Computed values

Calculations on a F-on-O substitution (F<sub>O</sub>) in alpha-zinc metaphosphate (site 8f at 0.15 0.26 0.19) with r²SCAN with HSE06 band edges yield an emission FWHM at 300 K for hole capture in charge state -1 of 0.90 eV.
With HSE, we obtain for interstitial Sc in ScInO3 (R-3) (remark: further charges may be stable) an E(3+/2+) - E<sub>VBM</sub> of 3.99 eV, an E<sub>CBM</sub> - E(3+/2+) of 0.88 eV, an E(2+/+) - E<sub>VBM</sub> of 4.60 eV and an E<sub>CBM</sub> - E(2+/+) of 0.27 eV.
With r²SCANh, we obtain for Bi3In5O12 (I41cd) (no spin) a computed minimum direct band gap of 3.86 eV and a ρ<sub>calc</sub> of 7.84 g/cm3.
With HSE, we obtain for PdNi<sub>2</sub>Na<sub>3</sub>O<sub>6</sub> (C2/m) a computed band gap E<sub>g</sub> of 0.3 eV.